First-principles data

Q: What does r²SCAN give for Sc2Pd3Cu3 [Pmmm, no. 47]?
A: The formation energy is -0.5 eV per atom.